LaScCu2Si2 (#164) / DFT-r2SCAN / volume-specific absorption cross-section σ_abs/V of a small sphere in H₂O (400–700 nm) 16 μm²/μm³ / volume-specific absorption cross-section σ_abs/V of a small sphere in H₂O (700–1350 nm) 6.3 μm²/μm³
YPdBC (#129), neutral palladium-on-yttrium antisite (Pd_Y), calculated in a cell of 32 atoms / r²SCAN+rVV10 / DOS within ~0.4 eV of EF 0.218 states/eV per atom
CrVO3 (#148), at a temperature of 300 K / r²SCAN+U / a-axis lattice thermal conductivity 33 W m⁻¹ K⁻¹ / lattice thermal conductivity along the b axis 33 W m⁻¹ K⁻¹ / κL,c 36 W m⁻¹ K⁻¹
Cr3P (Pm-3n) / DFT-r2SCAN / density of states at the Fermi energy 0.65 per eV per atom
Mo2Se3Te (Pm), W substituting for Mo (next to 2 Mo, 5 Se and 1 Te), 1 in 8 / MS0 (remark: doubtful: it includes the strain energy of another functional's geometry) / ΔE_sub 0.37 eV
Ag5In2 (#66) / DFT-r2SCAN / volume-specific absorption cross-section σ_abs/V of a small sphere in H₂O (400–700 nm) 15 μm²/μm³ / volume-specific absorption cross-section σ_abs/V of a small sphere in H₂O (700–1350 nm) 2.0 μm²/μm³
LaHfPd6 (#123) / DFT-r2SCAN / G-modulus 64 GPa / Young's modulus 167 GPa
CsTlF3 (#225) / r²SCAN + spin-orbit coupling / spin-splitting energy ΔE (VB) 0.00 meV / linear-in-k valence-band spin-splitting parameter 0.00 eV Å / spin-orbit-induced spin splitting in the conduction band 0.00 meV / k-linear conduction-band spin-splitting coefficient 0.00 eV Å